PdIn in P2<sub>1</sub>3, cubic by r2SCAN meta-GGA → mean atomic volume 17.9 Å³ per atom
PrPd2Al3 in P6/mmm by r2SCAN meta-GGA → mean atomic volume 18.3 Å³ per atom